## P4/nmm BaZrN2(001) on P63/mmc BN(0001)
r2SCAN+rVV10 with HSE06 band edges results
valence offset (film less substrate): 3.73 eV
conduction offset (film less substrate): 0.192 eV

## Pt2Ag2Au3 (C2/m)
r²SCAN results
mean Bader charge (Pt): -0.20 e
mean Bader charge (Ag): 0.29 e
mean Bader charge (Au): -0.06 e

## FeNiRh (I4mm)
PBEsol results
elastic constant C12: 107.9 GPa
elastic constant C13: 171.8 GPa
elastic constant C33: 277.9 GPa
elastic constant C44: 141.6 GPa
largest spin moment on one atom: 2.534 μB
Poisson's ratio (Hill average): 0.297

## Fm-3m NbN(100) on R-3m Sb(0001)
r2SCAN+rVV10 results
work of separation: 0.77 J/m²
shortest distance across: 2.93 Å
contact potential: -1.19 eV

## As4Li6LuY (C2/m), +3% equibiaxial strain in (100)
PBEsol results
remark: without LO-TO splitting
highest zone-center phonon frequency: 434 cm-1

## NaS2Tm (R-3m)
r²SCAN results
remark: 4f levels left out
energy above hull: 0.0 meV/atom
density: 4.86 g/cm³

## type-I clathrate elemental silicon(110) surface (Pm-3n), 2 Si termination above 2 Si, Si and Si and, on the other side, Si termination above Si and 2 Si
r²SCAN results
mean surface energy: 1.30 J/m²
filled surface states above valence top: 0.72 eV
empty surface states below conduction bottom: 0.57 eV
mean tensile surface stress averaged over directions: -0.2 N/m
observed: Si (Fd-3m): surface energy 1.81 J/m² (single crystal, (110) face, double cantilever beam)

## PbCPH6Cl3 (Pm)
r2SCAN+rVV10 results
hole mass (along b): 0.28 m_e
hole mass (at 2° from [10−1]): 0.33 m_e
hole mass (at 2° from [101]): 0.37 m_e

## Au4Zn3 (Im-3m)
r²SCAN results
states at Fermi level with spin-orbit coupling: 0.30 per eV per atom

## Pt2ScZn3 (P6/mmm)
PBEsol results
lowest optical phonon at the zone centre (negative if imaginary): 32.12 cm⁻¹

## CeO8Sc2W (Cmmm)
r²SCAN results
r2SCAN gap without the coupling: 2.07 eV

## WMn4Ir (F-43m)
r²SCAN results
elastic constant (C11): 347 GPa
elastic constant (C12): 116 GPa
elastic constant (C44): 117 GPa

## OSe3Te (P1)
r2SCAN+rVV10 results
mean electron effective mass: 1.30 m_e

## SrMgNi (Immm)
r²SCAN results
interband ε2 (0.5 eV): 30
interband ε2 (0.75 eV): 41
interband ε2 (1 eV): 32
interband ε2 (1.25 eV): 28
interband ε2 (1.5 eV): 22
interband ε2 (2 eV): 15

## ordered Cs0.5K2.5OI (Cmmm)
r2SCAN+rVV10 results
energy above hull: 25 meV/atom
cohesive energy: 2.83 eV/atom
density: 3.32 g/cm³
formation energy with spin-orbit coupling: -1.421 eV/atom

## Ir2O12Sr6Ti (C2/m)
r²SCAN results
calculated band gap with spin-orbit coupling: 0.00 eV